Simulation summary

* Mg2CsKAs2 (space group P4mm, tetragonal): PET-OMAD-S (machine-learned potential) cell volume (6 atoms) 171.8 Å³, volume per atom 28.63 Å³
* lithium diselenide (space group P6_3/mmc, hexagonal): HSE06 hybrid DFT unit cell volume 155.0 Å³, number of atoms in the cell 8
* Bi2SSeI2 (space group Pm, monoclinic): rVV10 unit cell volume 213.5 Å³, number of atoms in the cell 6
* 3R-MoSe2 (space group R3m): r2SCAN+rVV10 cell volume (hexagonal axes, Z = 3) 185.8 Å³, volume per atom 20.65 Å³
* WGe2SiO8 (space group P3m1, trigonal): DFT (PBEsol) cell volume V (12 atoms) 264.0 Å³
* rock-salt calcium sulfide: PET-OMat-S (machine-learned potential) conventional cell volume 186.8 Å³, number of formula units Z 4, volume per atom 23.35 Å³
* Nb2IrLi15O15 (space group C2/m, monoclinic): r2SCAN meta-GGA conventional cell volume (Z = 2) 631.0 Å³
* AlIn2NAs2 (space group Imm2, orthorhombic): SevenNet-0 (machine-learned potential) (remark: doubtful: it relaxed to a cell whose proportions differ from the given one's by over 8%) unit cell volume (Z = 2) 263.4 Å³
* Zr3NO (space group R-3, rhombohedral): SevenNet-0 (machine-learned potential) unit-cell volume (hexagonal axes, Z = 6) 438.1 Å³
* Nb2MoS6 (space group R-3, rhombohedral): r2SCAN+rVV10 volume of the conventional unit cell (hexagonal axes) 509.5 Å³, number of atoms in the cell 27
* Sn3GeO6 (space group R3, rhombohedral): r2SCAN meta-GGA unit-cell volume (hexagonal axes) 496.5 Å³, number of formula units Z 3
* Rb2InBiI6 (space group R3): PET-OMAD-S (machine-learned potential) unit cell volume (hexagonal axes, 30 atoms) 1393 Å³
* Pt3Cu4Ag (space group Pmmm): r2SCAN meta-GGA unit-cell volume 109.6 Å³, number of formula units Z 1
* InBiS3 (space group Cmc2_1, orthorhombic): r2SCAN+D3(BJ)-ATM+SOC volume of the conventional unit cell 538.7 Å³, number of atoms in the cell 20, volume per atom 26.93 Å³
* zinc-blende SnGe: DFT (PBE) cell volume 240.5 Å³, number of formula units Z 4
* Al3NiY (space group Pnma, orthorhombic): MACE-MPA-0 (machine-learned potential) unit cell volume (20 atoms) 351.4 Å³, volume per atom 17.57 Å³
* hafnium diarsenide (space group Pnma, orthorhombic): r2SCAN meta-GGA unit-cell volume (12 atoms) 225.6 Å³
* ilmenite-type potassium metaantimonate: rev-vdW-DF2 conventional cell volume (hexagonal axes) 468.9 Å³, number of atoms in the cell 30
* InGa2Al3P6 (space group R3): PET-OMAD-S+D3(BJ) (machine-learned potential) unit cell volume (hexagonal axes) 738.9 Å³, number of atoms in the cell 36, volume per atom 20.52 Å³
* Cd2NiCa6 (space group Immm, orthorhombic): r2SCAN meta-GGA unit cell volume (36 atoms) 1128 Å³
* AsSeBr (space group P2_1/m, monoclinic): rVV10 unit cell volume 163.5 Å³, number of formula units Z 2
* Ca3Pd2Pt7 (space group R-3m): r2SCAN meta-GGA conventional cell volume (hexagonal axes) 659.2 Å³, number of formula units Z 3
* cubic perovskite MoBaO3: r2SCAN meta-GGA unit-cell volume (5 atoms) 65.93 Å³, volume per atom 13.19 Å³
* Ru2NbTi (space group P4/mmm, tetragonal): MACE-MPA-0 (machine-learned potential) unit cell volume (4 atoms) 61.07 Å³
* 2H-NbLiS2: HSE06 hybrid DFT unit cell volume 124.4 Å³, number of formula units Z 2
* LiV15C8 (space group Cm): r2SCAN meta-GGA unit cell volume 517.9 Å³, number of formula units Z 2
* AgK2P (space group Cmcm, orthorhombic): r2SCAN meta-GGA cell volume V 449.3 Å³, number of formula units Z 4
* Ba2TeO5 (space group C2/c, monoclinic): SevenNet-0 (machine-learned potential) unit-cell volume (32 atoms) 533.0 Å³
* Ti2ScKO6 (space group Pmm2, orthorhombic): DFT-LDA unit cell volume (10 atoms) 118.6 Å³
* Sn4CuNi (space group P4/mmm, tetragonal): HSE06 hybrid DFT unit cell volume (6 atoms) 126.9 Å³
* AgIrTi4 (space group P4/mmm, tetragonal): DFT (PBEsol) volume of the conventional unit cell 95.32 Å³, number of atoms in the cell 6
* Ir2Ru4Ti3Hf3 (space group P4/mmm, tetragonal): r2SCAN+rVV10 cell volume 188.3 Å³, number of formula units Z 1